In4PAs3 [I-42m] was studied in DFT-PBE, where its unit cell volume equals 460.9 Å³, its number of formula units Z equals 2 and its volume per atom equals 28.80 Å³.
Within DFT-PBEsol, Zr$_{3}$Sn$_{3}$P$_{5}$N$_{3}$ [P-6] is found to have a unit cell volume (14 atoms) of 324.1 Å³ and a volume per atom of 23.15 Å³.
RbTlAlF5 [P-6m2] was studied in DFT-r2SCAN, where its unit cell volume equals 284.8 Å³, its number of atoms in the cell equals 16 and its volume per atom equals 17.80 Å³.
Ti$_{2}$NbMoS$_{8}$ (titanium niobium molybdenum sulfide) [C2/m] was studied in GFN1-xTB (tight binding), where its unit cell volume (24 atoms) equals 419.2 Å³ and its volume per atom equals 17.47 Å³.
Within DFT-r2SCAN, Cs2Rb8Cr11Te16 [Cm] is found to have a unit cell volume of 2685 Å³, a number of formula units Z of 2 and a volume per atom of 36.29 Å³.
BaSrZr$_{2}$O$_{6}$ (barium strontium zirconium oxide) [P4/mmm] was studied in PET-OMat-S (machine-learned potential), where its unit cell volume (10 atoms) equals 148.6 Å³.
Within r²SCAN+rVV10, Rb$_{2}$Ni$_{3}$As$_{4}$ (rubidium nickel arsenide) [Fmmm] is found to have a unit cell volume of 885.2 Å³ and a number of formula units Z of 4.
Within vdW-DF-cx, B1 KI is found to have a unit cell volume (Z = 4) of 351.4 Å³.